Ti2RuPt intermetallic [Cmcm] by r²SCAN => d_NN(Ti–Pt) 2.60 Å, d_NN(Ti–Ru) 2.63 Å
K3Na4Si3(BF4)F18 [Imm2] by r²SCAN => d_NN(B–F) 1.40 Å, d_NN(Si–F) 1.66 Å, d_NN(Na–F) 2.21 Å, d_NN(K–F) 2.74 Å